We ran r2SCAN, with independent particles on FeTa<sub>3</sub>S<sub>6</sub> (P6<sub>3</sub>22, #182) (gap: HSE06, wavelength: 365, period: 100, width: 30, height: 150) and found that its thin-film refractive index (n) at λ = 365 nm is 3.35 and its optical constant k of the film at 365 nm is 1.51.